First-principles data

Task: estimate the DFT-HSE06 result for N2TaW (space group #7).
Answer: conventional cell volume (8 atoms) 82.79 Å³

Task: estimate the DFT-r2SCAN result for AgSiZr2 (space group #10).
Answer: unit cell volume 1362 Å³, number of atoms in the cell 72 and volume per atom 18.91 Å³

Q: What does DFT (LDA) give for La2PtSe (space group #166)?
A: The unit cell volume (hexagonal axes) is 321.3 Å³ and the number of formula units Z is 3.

Task: estimate the DFT-r2SCAN result for Al2NiPt (space group #119).
Answer: volume of the unit cell 105.6 Å³, number of formula units Z 2 and volume per atom 13.19 Å³

Q: What does DFT-r2SCAN give for FeMnSi2 (space group #4)?
A: The volume of the unit cell is 181.4 Å³ and the number of formula units Z is 4.

Task: estimate the r2SCAN+rVV10 result for GaS3Sr2 (space group #12).
Answer: cell volume (Z = 4) 639.4 Å³ and volume per atom 26.64 Å³

Task: estimate the PET-OMat-S (machine-learned potential) result for C3Si3Sn2 (space group #8).
Answer: volume of the unit cell 248.8 Å³ and number of atoms in the cell 16

Task: estimate the DFT-r2SCAN result for ordered Ta0.5Nb0.5Ni3 (space group #187).
Answer: unit cell volume (8 atoms) 95.84 Å³

Task: estimate the DFT-PBEsol result for Dy6Ni16Si7 (space group #225).
Answer: conventional cell volume 1565 Å³ and number of formula units Z 4

Task: estimate the r2SCANh result for 2D layered perovskite Cs3I9Sb2.
Answer: unit cell volume (Z = 1) 662.8 Å³

Q: What does PBE0 give for KO8S2Sc (space group #164)?
A: The cell volume (12 atoms) is 187.2 Å³.

Q: What does DFT (LDA) give for Au2HgSiTe4 (space group #121)?
A: The cell volume is 475.3 Å³ and the number of atoms in the cell is 16.